- trigonal Au4Ge4BiSb3 (P3m1): PET-OMat-S (machine-learned potential) (remark: doubtful: it relaxed to a cell whose proportions differ from the given one's by over 8%) unit cell volume (12 atoms) 279.1 Å³
- triclinic Ag3AuZn2O8 (P-1): MACE-MPA-0 (machine-learned potential) unit cell volume 172.8 Å³, number of atoms in the cell 14
- wolframite-type FeMoO4 (P2/c): r2SCAN unit cell volume (12 atoms) 128.5 Å³
- trigonal Hf10Ga6N (P-31m): PET-OMat-S (machine-learned potential) unit cell volume (Z = 1) 313.3 Å³